Within r²SCAN, the (110) surface of Sr3Bi2O6 (space group I4/mmm) is found to have a surface energy of 0.02 J m⁻².
Within r²SCAN, a (130)-oriented KCu₇Ga₈O₁₆ surface (space group #12) is found to have a surface energy of 0.75 J m⁻².